Simulation summary

With r2SCAN with independent particles and HSE06's gap, we obtain for SiI₂ [#62] a spread of the onset of absorption between polarisations of 1.40 eV.
With r2SCAN+rVV10 with independent particles and HSE06's gap, we obtain for Li11Si6As5Te22 [C2] (gap: HSE06, wavelength: 589, thickness: 30) a spread of the onset of absorption between polarisations of 0.02 eV, an absorption coefficient at 589 nm of 24.30 per μm, a limiting solar efficiency of a film 30 nm thick of 17.2 % and an electronic permittivity by independent particles of 12.96.
With an independent-particle absorption spectrum (r2SCAN, shifted to G0W0's gap), we obtain for Ba₂La₃P₃H₄ [#139] a spread of the onset of absorption between polarisations of 0.74 eV, a limiting solar efficiency of a film 500 nm thick of 5.5 %, an absorption coefficient at 1064 nm of 8.26 per μm, a birefringence at 1064 nm of 0.036, a refractive index at 1064 nm of 3.44 and a theoretical height of the onset of absorption above the band gap of 0.21 eV.
With r2SCAN with independent particles and G0W0's gap, we obtain for Ba₃LuSb₂O₉ [#71] (gap: G0W0, wavelength: 311, thickness: 500) a spread of the onset of absorption between polarisations of 0.55 eV, an absorption coefficient at 311 nm of 9.73 per μm, an electronic permittivity by independent particles of 4.20 and a Abbe number of 21.1.
Calculations on BaCuInSe₃ [#63] (gap: HSE06, wavelength: 589, thickness: 500) with r2SCAN with independent particles and HSE06's gap yield a spread of the onset of absorption between polarisations of 0.13 eV, an absorption coefficient at 589 nm of 14.65 per μm, a limiting solar efficiency of a film 500 nm thick of 24.9 % and an electronic permittivity by independent particles of 8.70.
Calculations on brannerite-type CdV2O6 [C2/m] (gap: HSE06, wavelength: 589, thickness: 500) with r2SCAN with independent particles and HSE06's gap yield a spread of the onset of absorption between polarisations of 0.28 eV, an absorption coefficient at 589 nm of 0.00 per μm, an electronic permittivity by independent particles of 5.33 and a Abbe number of 15.9.
With r2SCAN with independent particles and HSE06's gap, we obtain for ZnC4O4 [I-4] (gap: HSE06, wavelength: 589, thickness: 500) a spread of the onset of absorption between polarisations of 0.29 eV, an absorption coefficient at 589 nm of 0.00 per μm, an electronic permittivity by independent particles of 3.48 and a Abbe number of 17.5.
Calculations on Sr2SnTe3 [Imm2] (gap: HSE06, wavelength: 589, thickness: 500) with r2SCAN with independent particles and HSE06's gap yield a spread of the onset of absorption between polarisations of 0.96 eV, an absorption coefficient at 589 nm of 22.85 per μm, a limiting solar efficiency of a film 500 nm thick of 32.7 % and an electronic permittivity by independent particles of 9.40.
With r2SCAN with independent particles and r2SCAN's gap, we obtain for P4O9 [Pm] (gap: own, wavelength: 589, thickness: 500) a spread of the onset of absorption between polarisations of 1.57 eV, an absorption coefficient at 589 nm of 0.00 per μm, a limiting solar efficiency of a film 500 nm thick of 0.0 %, an electronic permittivity by independent particles of 2.99 and a Abbe number of 29.8.
With r2SCAN with independent particles and G0W0's gap, we obtain for Hg₃TiMoO₂F₈ [#7] (gap: G0W0, wavelength: 589, thickness: 500) a spread of the onset of absorption between polarisations of 0.08 eV, an absorption coefficient at 589 nm of 0.00 per μm, an electronic permittivity by independent particles of 3.49 and a Abbe number of 21.5.
With r2SCAN with independent particles and HSE06's gap, we obtain for paraelectric SbSI a spread of the onset of absorption between polarisations of 0.12 eV.
With r2SCAN+D4 with independent particles and HSE06's gap, we obtain for (PCl₄)(TeCl₅) [#85] a spread of the onset of absorption between polarisations of 0.99 eV.
With r2SCAN with independent particles and HSE06's gap, we obtain for TlAgS [#62] (gap: HSE06, wavelength: 589, thickness: 500) a spread of the onset of absorption between polarisations of 0.21 eV, an absorption coefficient at 589 nm of 8.45 per μm, a limiting solar efficiency of a film 500 nm thick of 27.2 % and an electronic permittivity by independent particles of 10.80.
With r2SCAN+rVV10 with independent particles and HSE06's gap, we obtain for GaSeBr [#62] (gap: HSE06, wavelength: 589, thickness: 500) a spread of the onset of absorption between polarisations of 0.20 eV, an absorption coefficient at 589 nm of 0.00 per μm, a limiting solar efficiency of a film 500 nm thick of 2.4 %, an electronic permittivity by independent particles of 5.09 and a Abbe number of 15.0.